With r2SCAN+U, we obtain for Ra<sub>2</sub>AmMoO<sub>6</sub> (space group Fmmm, orthorhombic) a total DOS at the Fermi energy of 0.03 per eV per atom, an unenhanced Sommerfeld coefficient γ of 0.6 mJ/(mol K²), a ρ of 9.27 g/cm³, an energy of formation including the spin-orbit interaction of -2.859 eV per atom and a density of states at the Fermi level with spin-orbit coupling of 0.06 per eV per atom. Calculations on Si<sub>20</sub>Ta<sub>40</sub>W<sub>40</sub> metallic glass with DFT-r2SCAN (remark: a learned potential made the glass) yield a D(E<sub>F</sub>) of 0.57 per eV per atom and a bare electronic specific heat coefficient of 1.6 ×10⁻⁴ k_B/K per atom. Calculations on RaCo<sub>2</sub>CmO<sub>5</sub> (space group P4/mmm, tetragonal) with r2SCAN+U yield a total DOS at the Fermi energy of 0.31 per eV per atom, an unenhanced Sommerfeld coefficient γ of 0.88 ×10⁻⁴ k_B/K per atom, a ρ of 9.28 g/cm³, a net magnetic moment of 0.00 μB per formula unit and an energy of formation including the spin-orbit interaction of -2.241 eV per atom. Calculations on Ni<sub>63</sub>B<sub>37</sub> metallic glass with DFT-r2SCAN (remark: a learned potential made the glass) yield a D(E<sub>F</sub>) of 0.43 per eV per atom and a bare electronic specific heat coefficient of 1.2 ×10⁻⁴ k_B/K per atom.